First-principles data

- monoclinic Rb6PdGe2S8 [C2/m]: rev-vdW-DF2 unit cell volume 1022 Å³, number of formula units Z 2
- trigonal SrTa2O6 [P-31m]: r2SCAN meta-GGA unit cell volume 130.4 Å³, number of atoms in the cell 9
- rhombohedral NiAuSn6 [R-3]: GGA-PBEsol unit cell volume (hexagonal axes, Z = 3) 563.1 Å³
- hexagonal AgBSi [P6_3/mmc]: GGA-PBEsol unit cell volume (6 atoms) 82.36 Å³
- hexagonal CoO: r2SCAN+U unit cell volume 47.76 Å³, number of atoms in the cell 4
- vacancy-ordered double perovskite Rb2ZrCl6 [Fm-3m]: GGA-PBE unit cell volume 1146 Å³, number of formula units Z 4, volume per atom 31.84 Å³
- AsTe2 [P-3m1]: GGA-PBEsol unit cell volume (Z = 1) 80.50 Å³, volume per atom 26.83 Å³
- monoclinic Sb3GaS4Te2 [Cm]: PET-OMAD-S+D3(BJ) (machine-learned potential) (remark: doubtful: this method may have relaxed the cell to another structure than the given one) unit cell volume 463.1 Å³, number of formula units Z 2, volume per atom 23.16 Å³
- cubic SnSi2 [Fm-3m]: GGA-PBEsol unit cell volume (Z = 4) 270.9 Å³, volume per atom 22.57 Å³
- L12 ScAl3 [Pm-3m]: r2SCAN+rVV10 unit cell volume (Z = 1) 67.92 Å³, volume per atom 16.98 Å³
- SrLu2O4 [Pnma]: HSE06 hybrid DFT unit cell volume 392.0 Å³, number of formula units Z 4
- rhombohedral MgLa2SiSe6 [R-3]: r2SCAN meta-GGA unit cell volume (hexagonal axes) 734.4 Å³, number of atoms in the cell 30, volume per atom 24.48 Å³
- tetragonal V3Cr5 [P4/mmm]: GGA-PBEsol unit cell volume 94.21 Å³, number of atoms in the cell 8
- orthorhombic Ba2Pd2Ge [Fdd2]: r2SCAN meta-GGA unit cell volume (Z = 8) 1052 Å³, volume per atom 26.30 Å³
- Ti4AuSiC2 [P-6m2]: HISS unit cell volume (8 atoms) 104.4 Å³, volume per atom 13.04 Å³
- orthorhombic Ag2CdSiS2Se2 [Fmm2]: HSE06 hybrid DFT unit cell volume 773.4 Å³, number of atoms in the cell 32
- rhombohedral BaAl2GeO6 [R-3]: MACE-MPA-0+D3(BJ) (machine-learned potential) unit cell volume (hexagonal axes) 399.9 Å³, number of atoms in the cell 30
- cubic Ba2EuSbO6 [Fm-3m]: GGA-PBEsol unit cell volume (Z = 4) 609.2 Å³
- rhombohedral Sb [R-3m]: WC unit cell volume (hexagonal axes, 6 atoms) 182.5 Å³
- monoclinic MgZn5S5Se [Cm]: PET-OMAD-S (machine-learned potential) unit cell volume (Z = 2) 485.8 Å³
- trigonal Rb3Sb2I6Cl3 [P-3m1]: r2SCAN+rVV10 unit cell volume 557.5 Å³, number of atoms in the cell 14, volume per atom 39.82 Å³
- triclinic KBa8Cu3(AsO4)7(SO4) [P1]: r2SCAN+U unit cell volume 906.4 Å³, number of formula units Z 1, volume per atom 17.43 Å³
- Sb4(AsO4)(PO4)3 [Cm]: vdW-DF-cx unit cell volume 662.9 Å³, number of atoms in the cell 48, volume per atom 13.81 Å³
- tetragonal AuInS2 [P-4m2]: PET-OMAD-S (machine-learned potential) unit cell volume 94.76 Å³, number of atoms in the cell 4